{"compound": "orthorhombic InGaN₂(010) [wurtzite (10-10)] covered by rock-salt LiF(100), coincidence cell 2", "method": "r2SCAN+rVV10", "work of separation [J/m²]": 0.817, "shortest distance across [Å]": 2.01, "interface dipole [eV]": -1.09}
{"compound": "cubic MgSe₂(100) covered by hexagonal TaB₂(101̄2)", "method": "r2SCAN+rVV10", "remark": "this method failed a lab check: work of separation", "work of separation [J/m²]": 2.68}
{"compound": "monoclinic MoO₂(010) covered by rhombohedral Ni₃Se₂(101̄1)", "method": "r2SCAN+rVV10", "work of separation [J/m²]": 0.604, "shortest distance across [Å]": 1.94, "contact potential [eV]": -1.45}
{"compound": "tetragonal AlInAs₂(112) [zincblende (110)] covered by chalcopyrite CuAlTe₂(110), coincidence cell 2", "method": "r2SCAN+rVV10", "work of separation [J/m²]": 1.28, "shortest distance across [Å]": 2.34, "interface dipole [eV]": 0.05}